Q: What does r2SCAN give for Al7BN8 [Cm]?
A: The wavenumber of the highest-lying longitudinal polar phonon is 959 cm^-1.

Task: estimate the r2SCAN + SOC result for holes in the valence band of orthorhombic Ca4NF5 [Immm].
Answer: peak τ-scaled power factor σS²/τ at room temperature 18 ×10¹⁰ W/(m K² s), peak τ-scaled power factor σS²/τ at 600 K 26 ×10¹⁰ W/(m K² s) and peak τ-scaled power factor σS²/τ at 900 K 26 ×10¹⁰ W/(m K² s)

Task: estimate the r2SCAN+rVV10 result for triclinic C8H7N3O2 [P-1].
Answer: per-atom electron population of the occupied N(2p) states 3.2 and N 2p-band center vs. VBM (occupied states) -4.26 eV

Q: What does r2SCAN give for InAl3N2As2 [P3m1] (+3.6% shear strain between [1-100] and [11-20])?
A: The minimum optical phonon frequency ω_min at the Γ point (imaginary modes negative) is 58.65 cm^-1.